{"formula": "ScZrP", "sg": "P4/nmm", "xc": "MACE-MPA-0 (machine-learned potential)", "minimum optical phonon frequency ω_min at the Γ point (imaginary modes negative) [cm-1]": 127.6}
{"formula": "Al4BSb5", "sg": "R3m", "xc": "PET-OMAD-S (machine-learned potential)", "minimum optical phonon frequency ω_min at the Γ point (imaginary modes negative) [cm-1]": 35.30}
{"formula": "Ti2Ta3B6", "sg": "Cmmm", "xc": "r2SCAN meta-GGA", "plasma frequency [eV]": 3.74, "rms Fermi velocity ⟨v_F²⟩^(1/2) [×10⁵ m/s]": 5.55, "product of electrical resistivity ρ and carrier mean free path λ [×10⁻¹⁶ Ω m²]": 20.4, "minimum plasma frequency [eV]": 3.12, "plasma frequency along the direction where it is highest [eV]": 4.56, "product of bulk resistivity and mean free path (ρ0λ) along the optimal axis [×10⁻¹⁶ Ω m²]": 14.3}
{"formula": "MoAl5", "sg": "P6322", "xc": "r2SCAN meta-GGA", "Mo RMS displacement per axis at 0 K [Å]": 0.032, "Al RMS displacement per axis at 0 K [Å]": 0.050}